First-principles data

crystal & symmetry & case & functional & remark & result \\
\hline
Mn$_{3}$Rb$_{2}$Se$_{4}$ & No. 72 & - & r²SCAN+rVV10 & - & mean Bader charge (Rb) 0.81 e; mean Bader charge (Mn) 1.03 e; mean Bader charge (Se) -1.18 e \\
Zr2S & Cmcm & - & optB88-vdW & - & calculated band gap 0.00 eV \\
CaHfO$_{6}$W & No. 163 & - & DFT-r2SCAN & - & energy above hull 106 meV/atom; cohesive energy 6.80 eV/atom; density 6.88 g/cm³; formation energy with spin-orbit coupling -3.071 eV/atom \\
Rb$_{2}$SiTe$_{3}$ & No. 12 & - & r²SCAN+rVV10 & - & calculated least direct gap 1.21 eV; calculated band gap with spin-orbit coupling 1.06 eV \\
BiBrCdS$_{2}$ & No. 12 & $\mathrm{In_{Cd}}$, 2a (0, 0, 0) & DFT-HSE06 & further charges may be stable & transition level above valence band (+1/-1) 2.31 eV; transition level below conduction band (+1/-1) 0.27 eV \\
Bi$_{2}$GaIn$_{9}$ & No. 123 & - & DFT-r2SCAN & - & wavelength (dip in reflectance) 580 nm; reflectance (dip in reflectance) 81 % \\
Au$_{2}$Cs$_{2}$KP$_{2}$Rb & No. 6 & 4 GPa & DFT-HSE06 & - & calculated smallest direct gap 1.318 eV \\
Ca4RhAu & C2/c & - & DFT-r2SCAN & - & interband ε2 (3 eV) 5.3; interband ε2 (5 eV) 3.7 \\
Ca2CoNb2O8 & C2/c & - & r²SCAN+U & - & energy above hull 99 meV/atom; density 4.74 g/cm³ \\
AgCl$_{5}$MnTl & No. 2 & - & r²SCAN+U+rVV10 & - & electrons per atom (filled shells, Tl 6s) 2.0; band centre from the valence band top (filled shells, Tl 6s) -3.44 eV; electrons per atom (filled shells, Tl 6p) 0.7; electrons per atom (filled shells, Ag 4d) 9.6; band centre from the valence band top (filled shells, Ag 4d) -3.23 eV; electrons per atom (filled shells, Mn 3d) 5.2 \\
AlCu$_{3}$Nb$_{2}$ & No. 194 & - & HSEsol & - & density of states within about 0.4 eV of the Fermi level 0.555 states/eV per atom; spin polarisation near the Fermi level -46.09 %; largest spin moment on one atom 0.674 μB \\
AuSe$_{2}$Y & No. 7 & - & DFT-r2SCAN & - & field gradient Vzz (Y) 5.47 ×10²¹ V/m²; field gradient's asymmetry (Y) 0.01 \\
Ca2PdPt2 & C2/c & - & DFT-r2SCAN & - & field gradient Vzz (Ca) 2.09 ×10²¹ V/m²; field gradient's asymmetry (Ca) 0.66; quadrupole coupling size (Ca) 2.06 MHz; highest NQR line (Ca) 0.421 MHz; field gradient Vzz (Pd) -6.82 ×10²¹ V/m²; field gradient's asymmetry (Pd) 0.34 \\
Au$_{11}$PdSr & No. 12 & - & DFT-r2SCAN & - & nearest neighbours (Au–Au) 2.73 Å; nearest neighbours (Pd–Au) 2.76 Å; nearest neighbours (Sr–Au) 3.26 Å \\
CoMnO$_{6}$Sc$_{2}$ & No. 14 & calculated at 300 K & r²SCAN+U & - & lattice thermal conductivity 4.2 W/(m K); isotopically pure lattice thermal conductivity 4.2 W/(m K); lattice thermal conductivity in 100 nm grains 3.4 W/(m K); lattice thermal diffusivity 1.4 mm²/s; isochoric heat capacity 3.13 MJ/(m³ K); heat capacity weighted anharmonic linewidth percent of frequency 3.0 \\
BABF & No. 190 & $\mathrm{V_{Al}}$, in the growth limit that most favours this defect & r²SCAN with HSE06 band edges & - & formation energy with Fermi level in mid gap 1.87 eV \\
MgMnO$_{12}$P$_{3}$Ti & No. 9 & - & r²SCAN+U & - & field gradient Vzz (Mg) -1.09 ×10²¹ V/m²; field gradient's asymmetry (Mg) 0.73; quadrupole coupling size (Mg) 5.24 MHz; highest NQR line (Mg) 1.45 MHz; field gradient Vzz (Mn) -7.61 ×10²¹ V/m²; field gradient's asymmetry (Mn) 0.46 \\
NaYNiWO6 & P21 & - & r²SCAN+U & - & field gradient Vzz (Na) -0.72 ×10²¹ V/m²; field gradient's asymmetry (Na) 0.70; quadrupole coupling size (Na) 1.80 MHz; highest NQR line (Na) 0.973 MHz; field gradient Vzz (Y) -5.77 ×10²¹ V/m²; field gradient's asymmetry (Y) 0.36 \\
CrRhTa$_{6}$ & No. 139 & - & DFT-r2SCAN & - & unscreened plasma energy of free electrons 5.18 eV; least unscreened plasma energy over polarisations 3.87 eV; lowest plasmon 21.55 eV; plasmonic quality −ε1/ε2 at 633 nm 0.27; sunlight absorbed by an opaque piece 35 %; daylight through a 10 nm film 20 % \\
RuRhPt & Pmmn & - & DFT-r2SCAN & - & mean interband ε2 from 800 to 2500 nm 112 \\
C$_{6}$H$_{9}$NO$_{3}$ & No. 29 & - & r²SCAN+rVV10 & - & electron density of states mass 8.2 m_e; effective density of conduction states at 300 K 5.9e+20 per cm³; distance to the next conduction band 0.00 eV; hole mass 4.7 m_e; hole density of states mass 3.9 m_e; effective density of valence states at 300 K 1.9e+20 per cm³ \\
ZnPtO3 & R-3 & - & DFT-HSE06 & - & calculated band gap 3.30 eV \\
Ca$_{2}$Cu$_{3}$Ga$_{4}$Pt & No. 115 & - & DFT-r2SCAN & - & permittivity at 633 nm (ε1) -16; permittivity at 633 nm (ε2) 14 \\
Ca$_{3}$Ga$_{5}$ & No. 63 & - & r²SCAN, Reuss's bound at 300 K & - & Reuss bulk modulus at 300 K by r2SCAN 49.1 GPa \\
CdMnSe$_{2}$ & No. 156 & - & r²SCAN+rVV10 & - & electron density of states mass 0.20 m_e; effective density of conduction states at 300 K 2.2e+18 per cm³; distance to the next conduction band of its spin 0.72 eV; hole mass 1.8 m_e; hole density of states mass 2.5 m_e; effective density of valence states at 300 K 9.6e+19 per cm³ \\
Ba$_{2}$CuF$_{14}$MgMn$_{2}$ & No. 2 & - & r²SCAN+U & - & energy above hull 26 meV/atom; density 4.65 g/cm³ \\
Ag$_{2}$GaSnSr & No. 107 & at the lattice parameters of SrAg$_{2}$GaGe & DFT-PBEsol & - & density of states within about 0.2 eV of the Fermi level 0.395 states/eV per atom; Drude plasma energy (mean over directions) 5.752 eV; Drude plasma energy (in the basal plane) 5.173 eV; Drude plasma energy (along c) 6.762 eV; resistivity times mean free path, ρλ (mean over directions) 13.19 10⁻¹⁶ Ω m²; resistivity times mean free path, ρλ (in the basal plane) 15.12 10⁻¹⁶ Ω m² \\
N$_{3}$Sr$_{3}$W & No. 176 & - & DFT-r2SCAN & - & permittivity at 633 nm (ε1) 7.3; permittivity at 633 nm (ε2) 1.4 \\
GeMgSe2 & Cmc21 & - & HSE12s & - & calculated band gap 0.54 eV \\
Fe5Pt2 & C2/m & - & DFT-r2SCAN & - & density 12.20 g/cm³; energy above competing phases 28 meV/atom; cohesive energy 5.15 eV/atom; states at Fermi level 0.70 per eV per atom \\
As$_{3}$Ca$_{2}$Rh$_{7}$Sc & No. 119 & - & DFT-r2SCAN & - & mean Bader charge (Ca) 1.42 e; mean Bader charge (Sc) 1.64 e; mean Bader charge (Rh) -0.52 e; mean Bader charge (As) -0.29 e \\
Bi$_{4}$SY$_{5}$(110) slab & No. 87 & 13.6 Å thick film & DFT-r2SCAN & - & surface energy 0.81 J/m² \\